First-principles data

## orthorhombic chromium oxide Cr₅O₁₂ [Pbcn]
r2SCAN+U and HSE06 results
static dielectric constant: 8.4

## CaSnN2 [R-3m]
r2SCAN+rVV10 results
shear modulus: 106 GPa
Young's modulus: 262 GPa

## rhombohedral lanthanum indium selenide LaInSe₂ [R3̄m]
r2SCAN+rVV10 results
calculated band gap: 1.23 eV

## monoclinic Ge₃S₅Se [Cm]
rVV10 results
lowest optical phonon at the zone centre (negative if imaginary): 61.06 cm⁻¹